SevenNet-l3i5+D3(BJ) (machine-learned potential) run on ZrS3 (Cmcm) finished: cell volume = 330.7 Å³, number of formula units Z = 4
MACE-MPA-0 (machine-learned potential) run on HfZrCN (P1) finished: volume of the conventional unit cell (Z = 4) = 197.9 Å³
SG4 run on BaPt (P63/mmc) finished: cell volume V = 116.8 Å³, number of atoms in the cell = 4, volume per atom = 29.19 Å³
r2SCAN run on GeSi4C4Sn (I-4) finished: volume of the conventional unit cell = 262.4 Å³, number of formula units Z = 2, volume per atom = 13.12 Å³